Calculated properties

According to r²SCAN+U+rVV10, CsCrGe2Cl8 [P-3] has an effective mass of electrons in the (001) plane of 2.4 mₑ.

According to r²SCAN+U shifted to the HSE06 gap, F7 Fr2 W1 [C2/c, No. 15] has a long-wavelength refractive index of 1.62, an ion-clamped dielectric constant of 2.61, an optical constant n at 589 nm of 1.64, a long-wavelength refractive-index anisotropy of 0.030, a birefringence at 589 nm of 0.031 and a lowest photon energy with direct absorption coefficient α_dir ≥ 1 μm⁻¹ of 5.61 eV.

At the r2SCAN meta-GGA level, CaCu2Sn2 [C2/m] shows an electronic DOS in a window of about ±0.2 eV centered on the Fermi energy of 0.345 states/eV per atom.

At the HSE06 hybrid DFT level, a (010) slab of triclinic RbNbO3 (terminated by a half-occupied layer of Rb over O, from the bulk band edges) shows a CBM depth below vacuum of -0.38 eV.

According to r²SCAN+rVV10, diiron boride (101) [I4/mcm] on top of CaCd2P2 (10-11) [P-3m1] has a minimum interfacial distance of 2.04 Å and an interfacial dipole energy of 0.64 eV.

At the r²SCAN with the coupling to phonons level, C6 Nb5 Sc1 [C2/m, No. 12] (spin-orbit: if heavy) shows a r2SCAN electronic specific heat coefficient γ, including any spin-orbit correction of 13.85 mJ/(mol K²).

According to r2SCAN meta-GGA, B2 Ge1 Ir5 Y2 [P4/mbm, No. 127] has a V/N of 14.4 Å³/atom.

At the r2SCAN meta-GGA level, Ca6 S5 Se1 [C2/m, No. 12] (uniaxial strain ∥ [100]: -2%) (remark: without LO-TO splitting) shows a top zone-centre optical mode of 280 cm⁻¹.

At the HSE06 hybrid DFT level, N incorporated on the O site (NO) in HfO2 glass (remark: this method failed its lab check; a learned potential made the glass) shows a std. dev. of the +1/0 charge transition level (above VBM, over sites) of 0.44 eV, a std. dev. of the 0/-1 charge transition level (above VBM, over sites) of 0.34 eV and a std. dev. of the +1/-1 charge transition level (above VBM, over sites) of 0.35 eV.

According to r²SCAN+rVV10, TbH2Br [R-3m] has an average phonon frequency of the Tb atoms of 125 cm⁻¹, an average phonon frequency of the H atoms of 1012 cm⁻¹ and an average phonon frequency of the Br atoms of 126 cm⁻¹.

At the r2SCAN meta-GGA level, Ga1 Pd6 Zr1 [P4/mmm, No. 123] shows an incompressibility of 179 GPa.

According to DFT-LDA, Br4 I2 K2 Te1 [C2/m, No. 12] has a hole conductivity effective mass (directional harmonic mean) of 1.249 mₑ.

At the r2SCAN meta-GGA level, a neutral vanadium vacancy (Vac_V) in wakefieldite (YVO4) (μ_V at the V-rich limit) shows a defect formation energy of 13.72 eV.

According to r²SCAN+rVV10, F8 Ge1 Hf1 [C2/c, No. 15] has a ΔHf of -3.30 eV per atom.

At the AK13 level, Bi1 Sb3 Te6 [Pm, No. 6] shows an effective mass of electrons of 0.18 mₑ.

At the r2SCAN meta-GGA level, Cu2 S4 Ta1 Tl1 [Ama2, No. 40] shows a Tl 6s PDOS per atom integrated over occupied states of 2.0, a normalized first moment of the occupied Tl 6s projected density of states about the VBM of -4.87 eV, a Tl 6p PDOS per atom integrated over occupied states of 0.7, a Cu 3d PDOS per atom integrated over occupied states of 9.7, a normalized first moment of the occupied Cu 3d projected density of states about the VBM of -2.13 eV and a Ta 5d PDOS per atom integrated over occupied states of 3.9.

According to r²SCAN with HSE06 band edges, La on Ca's site in rock-salt CaO [Fm-3m] (in the growth that favours it most) (remark: further charges may be stable) has a charge-state +1 formation energy (EF at the VB maximum) of -3.71 eV and a charge-state 0 formation energy (EF at the VB maximum) of 1.56 eV.

According to r²SCAN+rVV10, Bi3 In1 Sr3 [Pnma, No. 62] has a N_4d(EF) of Sr in states/(eV·Sr atom) of 0.003, a N_5s(EF) of In in states/(eV·In atom) of 0.009, a N_5p(EF) of In in states/(eV·In atom) of 0.002, a N_6s(EF) of Bi in states/(eV·Bi atom) of 0.001 and a N_6p(EF) of Bi in states/(eV·Bi atom) of 0.017.

At the DFT-LDA level, rutile GeO2 [P42/mnm, No. 136] (+1.6% strain along the [001] axis, no transverse cell relaxation) shows an energy relative to the unstrained structure of 3.900 meV per atom and a uniaxial tensile stress (negative in compression) of 7.999 GPa.

At the r2SCAN meta-GGA level, La3Ni2Ge7 [Cmmm] shows a hyperbolic bandwidth of 0.00 eV and an interband ε2 averaged over 800–2500 nm of 42.

According to r²SCAN+rVV10, K2 Mn1 Te2 [Ibam, No. 72] has a mean K Bader volume of 23.6 Å3, a mean Mn Bader volume of 15.7 Å3 and a mean Te Bader volume of 57.1 Å3.

At the r2SCAN meta-GGA level, Ca2LaPt3 [Cmmm] shows a DOS at the Fermi level of 0.34 per eV per atom.

According to r²SCAN+rVV10 shifted to the HSE06 gap, Ba1 Cu1 Se1 Te2 Y1 [Cmcm, No. 63] has a long-wavelength refractive index of 2.77, an ion-clamped dielectric constant of 7.66, an optical constant n at 589 nm of 3.14, a long-wavelength refractive-index anisotropy of 0.053, a birefringence at 589 nm of 0.130 and a lowest photon energy with direct absorption coefficient α_dir ≥ 1 μm⁻¹ of 1.89 eV.

According to r2SCAN meta-GGA, Li2 Na1 P1 S4 [I-42m, No. 121] has an effective hole mass parallel to the ab plane of 3.1 mₑ and a hole eff. mass (c direction) of 1.7 mₑ.

At the r2SCAN meta-GGA level, BaRh2Ga3 [Cmcm] shows a V/N of 19.4 Å³/atom.

At the r2SCAN meta-GGA level, Mn1 Ni1 P2 [Pmc21, No. 26] shows a D_calc of 6.02 g cm⁻³, a formation energy with respect to competing phases of 53 meV per atom, a cohesion energy of 4.15 eV per atom and a DOS(EF) of 0.35 per eV per atom.

According to r2SCAN meta-GGA, Sc2MnZn16 [R3m] has a DOS at the Fermi level of 0.30 per eV per atom.

According to r2SCAN meta-GGA, Mg1 Rh3 [I4/mmm, No. 139] has a real part of the dielectric function at 633 nm of -14 and an ε2 at 633 nm of 34.

At the r²SCAN+rVV10 level, Cl5 La4 P1 [C2/m, No. 12] shows an imaginary part of the interband dielectric function at 3 eV of 3.4 and an imaginary part of the interband dielectric function at 5 eV of 3.7.

At the r²SCAN+SOC level, alpha-Li3N shows an undoped Seebeck coefficient at 900 K in the density-of-states scattering model of -814 μV/K.

At the r²SCAN+DMFT at 600 K with no U on the anions and a fixed double counting level, Fe1 Mn1 N1 S1 [Pna21, No. 33] (double counting: fixed, bands: r2scan, kelvin: 600, wavelength: 5000) (remark: as a metal, which may be false) shows a paramagnetic gap from the DMFT optics calculation of 0.0 eV, a reflectance at a wavelength of 5000 nm from dynamical mean-field theory of 82 %, an optical absorption coefficient α at λ = 5000 nm (DMFT) of 25.0 per μm, a DMFT optical spectral weight below 0.5 eV relative to band theory of 77 %, an α_sol (flat surface, DMFT) of 43 % and a light transmittance τv (metal film, thickness 10 nm, DMFT) of 40 %.

According to HSE06 hybrid DFT, Ir1 Mg2 O8 Pu1 [Cmmm, No. 65] has a theoretical minimum direct energy gap of 0.87 eV.